According to HISS, magnesium tungsten manganese boride (MgWMn2B4) (Pmmm) has a unit cell volume (Z = 1) of 73.97 Å³ and a volume per atom of 9.246 Å³.
According to DFT (r2SCAN), Sr$_5$W$_2$N$_7$ (P$\bar{1}$, no. 2) has a unit cell volume of 505.7 Å³, a number of atoms in the cell of 28 and a volume per atom of 18.06 Å³.
At the PET-OMat-S (machine-learned potential) level, ZnSn$_2$Se$_3$ (I4/mmm, no. 139) shows a cell volume (12 atoms) of 309.6 Å³.
According to DFT (r2SCAN), CdAlGe$_3$Si$_3$AsS (Cm, no. 8) has a volume of the conventional unit cell (Z = 2) of 445.6 Å³.